DFT results

orthorhombic WO₂Br in Imm2 by r²SCAN → magnetic moment 0.00 μB per formula unit
hexagonal Hf₄Al₃ in P6/mmm by r2SCAN+rVV10 → magnetic moment 0.00 μB per formula unit
CeMgScN3 in Imm2 by r²SCAN → magnetic moment 0.00 μB per formula unit
calcite-type VBO3 in R-3c by LDA → magnetic moment 2.0 μB per formula unit